Simulation summary

Calculations on InF2 in C2/c (at 300 K) with r²SCAN yield a lattice thermal conductivity (a) of 0.91 W/(m K), a lattice thermal conductivity (b) of 0.97 W/(m K) and a lattice thermal conductivity (c) of 1.1 W/(m K).
With r²SCAN+rVV10, we obtain for Tl2SiS3 in P-1 a gap slope with pressure of -136 meV/GPa, a theoretical gap slope with log volume of 2.90 eV, a theoretical least direct gap slope with log volume of 2.42 eV and a hydrostatic bulk modulus of 21.3 GPa.
With PET-MAD-S 1.6 (machine-learned potential), we obtain for tetragonal Sc₃Ru₂Cu in P4/mmm, No. 123 a shear modulus (Hill average) of 54.22 GPa, a Young's modulus (Hill average) of 139.7 GPa, an elastic constant C11 of 217.8 GPa, an elastic constant C12 of 49.54 GPa, an elastic constant C13 of 67.37 GPa and an elastic constant C33 of 185.2 GPa.
Calculations on R-3 BaSnF6(01-12) on I23 Bi12SiO20(110) with r²SCAN+rVV10 yield a work of separation of 0.469 J/m², a shortest distance across of 2.53 Å and an interface dipole of 0.840 eV.